Calculated properties

CuTi6Sb2 (P-62m)
functional: DFT (r2SCAN)
11 component of the elastic stiffness tensor in Voigt notation: 219 GPa
12 component of the elastic stiffness tensor in Voigt notation: 101 GPa
13 component of the elastic stiffness tensor in Voigt notation: 78.3 GPa
33 component of the elastic stiffness tensor in Voigt notation: 160 GPa
44 component of the elastic stiffness tensor in Voigt notation: 80.7 GPa

Ga3Au4Sr2Sb (P-4m2)
functional: DFT (r2SCAN)
real part of the dielectric function at 633 nm: -8.7
imaginary part of the dielectric function at 633 nm: 18

Sr8PtP2 (C2/m)
functional: DFT (r2SCAN)
per-atom electron population of the occupied Pt(5d) states: 9.6
centroid of the occupied Pt 5d PDOS (EF = 0): -2.97 eV
per-atom electron population of the occupied P(3p) states: 5.0
centroid of the occupied P 3p PDOS (EF = 0): -2.36 eV

La2CdPtO6 (R-3), +1.2% uniaxial strain along [1-100]
functional: GW (G₀W₀@r2SCAN)
theoretical band-gap energy: 3.41 eV

Hf6CN5 (P2/m), C_N^× (site 3 of 3), 24-atom simulation cell, with respect to the elemental phases
functional: DFT (LDA)
remark: doubtful: it includes the strain energy of another functional's geometry
E_f: 1.97 eV

Co3SrB (Imma)
functional: DFT (PBEsol)
remark: without LO-TO splitting
highest optical phonon frequency at Γ: 641 cm^-1

VTaGe (P-62m)
functional: DFT (PBEsol)
theoretical band-gap energy: 0.00 eV

NpCaSr2N4 (Fmm2)
functional: DFT (r2SCAN)
net spin moment: 0.00 μB per atom

Rb3Ac2PuS6 (C2/m)
functional: r2SCAN+rVV10
NN Pu–S separation: 2.85 Å
NN Ac–S separation: 2.99 Å
NN Rb–S separation: 3.34 Å

rutile SnO2
functional: DFT (PBEsol)
frequency of the lowest Γ-point optical mode (negative values denote imaginary frequencies): 102.8 cm^-1
average lattice thermal conductivity at room temperature: 38.78 W/m-K
κL (⊥ c, 300 K): 32.32 W/m-K
phonon thermal conductivity along the c-axis at room temperature: 51.69 W/m-K
lattice thermal conductivity (κxx + κyy + κzz)/3 at room temperature with one isotope per element: 40.92 W/m-K
lab value: thermal conductivity 30.3 W/(m K) (ceramic, 311 K, 98% SnO2, bulk density 6.62 g/cm3), thermal conductivity 55 W/(m K) (rutile, in the basal plane), thermal conductivity 51.4 W/(m K) (tetragonal, single crystal, along c, 298 K, laser flash)

Au2AgCa3 (P4/mmm)
functional: DFT (r2SCAN)
real part of the dielectric function at 633 nm: -4.1
imaginary part of the dielectric function at 633 nm: 6.7

pyrite-type IrO2
functional: DFT (r2SCAN)
L*: 52
a*: 15
b*: 3
chroma (C*ab): 16